First-principles data

Ga4 S2 Se1 Te1 [Cm] was studied in MS2 (remark: doubtful: it includes the strain energy of another functional's geometry), where its excess enthalpy over a mechanical mixture of C2/m Ga2SeS and C2/m Ga2TeS equals 6.77 meV/atom.